| compound | space group | system | theory | remark | E(+/0) - E$_{VBM}$ [eV] | E$_{CBM}$ - E(+/0) [eV] |
|---|---|---|---|---|---|---|
| monoclinic Ba$_{5}$SnTe$_{6}$ | C2/m | Dy substituting for Sn | DFT-HSE06 | 4f levels left out | 2.30 | 0.00 |